Calculated properties

Sc2NiGa3 (space group Cm, No. 8)
functional: r²SCAN
resistivity times mean free path along worst axis: 22.2 ×10⁻¹⁶ Ω m²

MoTe2 (space group C2/m, No. 12)
functional: r2SCAN+rVV10
resistivity times mean free path along worst axis: 238 ×10⁻¹⁶ Ω m²

TiTe3 (space group Cmcm)
functional: r2SCAN+rVV10
resistivity times mean free path along worst axis: 531 ×10⁻¹⁶ Ω m²

SrAlGe (space group P-6m2, No. 187)
functional: r²SCAN
resistivity times mean free path along worst axis: 26.7 ×10⁻¹⁶ Ω m²

LaMg11Ag (space group C2/m, No. 12)
functional: r²SCAN
resistivity times mean free path along worst axis: 28.5 ×10⁻¹⁶ Ω m²

Zr4Cr4MnFe3 (space group Amm2)
functional: r²SCAN
resistivity times mean free path along worst axis: 51.3 ×10⁻¹⁶ Ω m²
spin polarisation of current: 41 %

Ir2ZrGe (space group Cmcm)
functional: r²SCAN
resistivity times mean free path along worst axis: 24.1 ×10⁻¹⁶ Ω m²

CeNi (space group Cmcm, No. 63)
functional: r²SCAN
resistivity times mean free path along worst axis: 15.8 ×10⁻¹⁶ Ω m²
spin polarisation of current: -42 %

Ag2Rh3O8 (space group C2/m, No. 12)
functional: r²SCAN
resistivity times mean free path along worst axis: 50.3 ×10⁻¹⁶ Ω m²
spin polarisation of current: -80 %

YZn10Al2 (space group Fmmm)
functional: r²SCAN
resistivity times mean free path along worst axis: 19.8 ×10⁻¹⁶ Ω m²

Au6SnBi (space group Pmm2)
functional: r²SCAN
resistivity times mean free path along worst axis: 18.9 ×10⁻¹⁶ Ω m²

CaLa2InN (space group P4/mmm, No. 123)
functional: r2SCAN+rVV10
resistivity times mean free path along worst axis: 58.9 ×10⁻¹⁶ Ω m²